Calculated properties

Task: estimate the r²SCAN result for monoclinic La$_8$RuPd$_2$C in No. 10.
Answer: 5d-projected local density of states at the Fermi level per eV per lanthanum atom 0.97, 4f-projected local density of states at the Fermi level per eV per lanthanum atom 0.088, 4d-projected local density of states at the Fermi level per eV per ruthenium atom 0.26, 4d-projected local density of states at the Fermi level per eV per palladium atom 0.084 and 2p-projected local density of states at the Fermi level per eV per carbon atom 0.23

Task: estimate the r2SCAN+DMFT at 600 K with a fixed double counting, paramagnetic result for orthorhombic Pr$_2$CoC in No. 71 (remark: 4f levels left out; 4f moments left out).
Answer: DMFT-calculated electronic gap of the paramagnet 0.0 eV, effective mass enhancement from dynamical mean-field theory 1.19, linear specific-heat coefficient γ (DMFT, per f.u.) 12.5 mJ/(mol K²), instantaneous local moment (DFT+DMFT) 1.468 Bohr magnetons and local magnetic moment at long times in dynamical mean-field theory 0.26 Bohr magnetons

Task: estimate the r2SCAN+rVV10 result for a-Al$_{20.5}$Si$_{13.8}$B$_{7.5}$O$_{35.5}$N$_{22.7}$ (remark: a learned potential made the glass).
Answer: harmonic heat capacity at 100 K 0.218 J/(g K), harmonic heat capacity at 150 K 0.385 J/(g K), harmonic heat capacity at 200 K 0.535 J/(g K), harmonic heat capacity at 250 K 0.663 J/(g K), harmonic heat capacity at room temperature 0.768 J/(g K) and harmonic heat capacity at 400 K 0.924 J/(g K)

Task: estimate the r²SCAN result for the BeTe(110)–Ti$_2$Ga interface.
Answer: interface energy per unit area 0.64 J m⁻²

Task: estimate the r2SCAN+U result for monoclinic Na$_7$Co$_2$O$_6$ in No. 9.
Answer: magnetic moment per atom 0.07 μB per atom

Task: estimate the r²SCAN result for the (1$\bar{2}$0) triclinic Al$_{15}$Ti$_8$IrO$_{40}$ surface in No. 1.
Answer: surface energy 1.28 J m⁻²

Q: What does r2SCAN+rVV10 with HSE06 band edges give for Bi$_2$Ru$_2$O$_7$(111) deposited on HfS$_2$(0001) (remark: this method failed a lab check: a barrier's change between two metals on one substrate)?
A: The n-type Schottky barrier is 0.242 eV and the p-type Schottky barrier is 1.60 eV.

Task: estimate the r²SCAN result for Y3IrAu2Zn3 in P-62m.
Answer: C11 128 GPa, C12 77.7 GPa, C13 85.5 GPa, C33 120 GPa and C44 38.9 GPa

Q: What does r2SCAN + spin-orbit coupling give for hole-type charge carriers in hexagonal lanthanum fluoride selenide (LaSeF) in No. 187?
A: The peak relaxation-time-normalized power factor at room temperature with S at least 100 μV K⁻¹ in absolute value is 6.0 ×10¹⁰ W/(m K² s).

Task: estimate the r²SCAN result for langasite-type BTGS.
Answer: largest component of the Pockels tensor 1.11 pm/V, largest product of the cubed refractive index and the Pockels coefficient 6.55 pm/V and maximum electro-optic figure of merit n³r/ε (ε along the field) 0.57 pm/V

Q: What does HSE give for Cd2SnO4 in Pbam (+2.4% shear strain between [001] and [010])?
A: The mean nearest-neighbour (NN) spacing is 2.121 Å, the shortest bond length from Sn to its first coordination sphere is 2.046 Å and the distance from tin to the furthest atom in its first coordination sphere is 2.102 Å.

Task: estimate the r²SCAN result for monoclinic Sb$_7$O$_5$F$_{11}$ in No. 5.
Answer: electron effective mass 1.26 mₑ

Task: estimate the r²SCAN result for A15 Nb$_3$Si in No. 223 (uniaxial ε_[110] = +1%, ε$_⊥$ = 0).
Answer: electronic density of states near the Fermi level (within about 0.2 eV) 1.304 states/eV per atom, strain energy E$_s$ 1.479 meV/atom and uniaxial stress (tension positive) 2.747 GPa

Q: What does r²SCAN give for trigonal Sc$_9$Al$_3$O$_2$ in No. 164?
A: The magnetic moment per atom is 0.26 μB per atom.

Task: estimate the r²SCAN result for orthorhombic SrNi$_5$P$_2$ in No. 71.
Answer: C11 209 GPa, C12 85.0 GPa, C13 78.4 GPa, C22 295 GPa, C23 50.0 GPa and C33 189 GPa

Task: estimate the r2SCAN+U result for Ti2RuO6 in Cmmm.
Answer: ΔH$_f$ -2.60 eV/atom

Task: estimate the HSE12s result for tetragonal lanthanum tantalate (LaTaO$_4$) in No. 88 (pressure: 20 GPa).
Answer: computed band-gap energy 6.29 eV

Task: estimate the r2SCAN+rVV10 result for monoclinic La$_6$P$_3$TeS$_2$ in No. 12.
Answer: 5d-projected local density of states at the Fermi level per eV per lanthanum atom 0.59, 4f-projected local density of states at the Fermi level per eV per lanthanum atom 0.093, 3p-projected local density of states at the Fermi level per eV per phosphorus atom 0.062, 5s-projected local density of states at the Fermi level per eV per tellurium atom 0.002, 5p-projected local density of states at the Fermi level per eV per tellurium atom 0.073 and 3p-projected local density of states at the Fermi level per eV per sulfur atom 0.058

Task: estimate the r²SCAN result for rhombohedral Ti$_2$CuAl$_3$ in No. 166.
Answer: Curie temperature 239 K, molecular-field ordering temperature 396 K, Curie-Weiss temperature θ$_{CW}$ 396 K and energy width of the spin-wave spectrum 362 meV

Task: estimate the r²SCAN result for hexagonal strontium metaantimonate (SrSb$_2$O$_6$) in No. 193 (temperature: 300 K).
Answer: phonon frequency below which 50% of the heat is carried 68 1/cm and phonon frequency below which 90% of the heat is carried 249 1/cm

Task: estimate the r²SCAN result for the (0001) trigonal TiVMo surface in No. 156.
Answer: surface energy 2.43 J m⁻²

Q: What does r2SCAN+U give for monoclinic Ba$_2$CeUO$_6$ in No. 12?
A: The energy separation to the next valence band of the same spin is 2.83 eV and the E$_{VBM}$ − E$_{VBM}$(opposite spin) is 1.61 eV.

Q: What does r²SCAN give for tetragonal LaIrGa$_5$ in No. 123?
A: The 5d-projected electron count per La site in the occupied bands is 2.6, the lanthanum 5d band centre (filled states only, Fermi level at zero) is -2.84 eV, the 4f-projected electron count per La site in the occupied bands is 0.2, the lanthanum 4f band centre (filled states only, Fermi level at zero) is -1.50 eV, the 5d-projected electron count per Ir site in the occupied bands is 8.0 and the iridium 5d band centre (filled states only, Fermi level at zero) is -3.22 eV.

Task: estimate the r²SCAN result for monoclinic Y$_3$Cu$_4$Zn$_2$ in No. 12.
Answer: Cu–Cu nearest-neighbor distance 2.46 Å, nearest-neighbour Cu–Zn distance 2.46 Å and nearest-neighbour Y–Cu distance 2.94 Å

Q: What does MACE-MPA-0 (machine-learned potential) give for rhombohedral Ta$_3$PtS$_4$Te$_4$ in No. 160?
A: The V/N is 24.2 Å³/atom.

Task: estimate the r²SCAN result for the (0001) surface of Ta2GaC in R3m (ending in Ga over Ta and C).
Answer: work function Φ 4.41 eV

Task: estimate the r2SCAN+U result for KBe2CrF8 in R-3.
Answer: mean Bader basin volume V$_{Bader}$ of K 20.9 Å³, mean Bader basin volume V$_{Bader}$ of Be 1.3 Å³, mean Bader basin volume V$_{Bader}$ of Cr 7.4 Å³ and mean Bader basin volume V$_{Bader}$ of F 14.9 Å³

Task: estimate the r2SCAN + spin-orbit coupling result for electrons in TeS2O8 in C2/m.
Answer: maximum power factor divided by relaxation time at room temperature 5.0 ×10¹⁰ W/(m K² s), maximum power factor divided by relaxation time at 600 K 14 ×10¹⁰ W/(m K² s) and maximum power factor divided by relaxation time at 900 K 24 ×10¹⁰ W/(m K² s)

Q: What does r²SCAN give for Ta4Nb2W3 in P-3m1?
A: The DOS at E$_F$ is 0.93 per eV per atom.

Q: What does PET-OMat-S (machine-learned potential) give for Rh2RuAl4 in R3m (+1% biaxial strain in the (0001) plane)?
A: The strain energy E$_s$ is 2.605 meV/atom and the average in-plane stress (σ$_{xx}$ + σ$_{yy}$)/2 (tensile > 0) is 2.753 GPa.

Task: estimate the WC result for rhombohedral calcium stannate (CaSnO$_3$) in No. 161.
Answer: computed lowest direct bandgap 2.628 eV

Task: estimate the r2SCAN + spin-orbit coupling result for hole-type charge carriers in monoclinic Ge$_2$TeS in No. 11 (remark: The undoped crystal's own electrons and holes change the coefficient by 10 μV/K or more up to 10¹⁸ per cm³ at 600 K and up to 10¹⁹ at 900 K, and the second set's often at heavier doping and lower temperature too. Those values hang on the gap, and on giving electrons and holes the same relaxation time. r2SCAN usually makes a gap too narrow. HSE06 gives these bands a gap of 0.83 eV).
Answer: Seebeck coefficient at 600 K and a carrier concentration of 1e+18 cm⁻³ 574 μV/K, Seebeck coefficient at 600 K and a carrier concentration of 1e+19 cm⁻³ 402 μV/K, Seebeck coefficient at 600 K and a carrier concentration of 1e+20 cm⁻³ 242 μV/K and Seebeck coefficient at 600 K and a carrier concentration of 1e+21 cm⁻³ 96 μV/K